First-principles data

Within DFT (r2SCAN), orthorhombic ThInH [Cmcm, #63] is found to have an energy above the hull (EAH) of 0.0 meV per atom, a cohesive energy of 4.11 eV/atom, a DOS(EF) of 0.30 per eV per atom, a bare linear specific-heat coefficient γb of 2.10 mJ/(mol K²), a ρ of 9.66 g/cm^3 and a formation energy E_f calculated with spin–orbit coupling (SOC) of -0.559 eV/atom. tetragonal MgPd2Al9 [I4_1/amd, #141] was studied in DFT (r2SCAN), where its energy above the hull (EAH) equals 85 meV per atom, its cohesive energy equals 3.79 eV/atom, its DOS(EF) equals 0.25 per eV per atom, its bare linear specific-heat coefficient γb equals 7.2 mJ/(mol K²) and its ρ equals 3.96 g/cm^3. tetragonal Ca2YGaO [P4/mmm, #123] was studied in DFT (r2SCAN), where its energy above the hull (EAH) equals 32 meV per atom, its cohesive energy equals 4.35 eV/atom, its DOS(EF) equals 0.08 per eV per atom, its bare linear specific-heat coefficient γb equals 1.00 mJ/(mol K²) and its ρ equals 4.01 g/cm^3. orthorhombic Mg3Zn3In8 [Immm, #71] was studied in DFT (r2SCAN), where its energy above the hull (EAH) equals 78 meV per atom, its cohesive energy equals 2.06 eV/atom, its DOS(EF) equals 0.36 per eV per atom, its bare linear specific-heat coefficient γb equals 11.9 mJ/(mol K²) and its ρ equals 6.19 g/cm^3.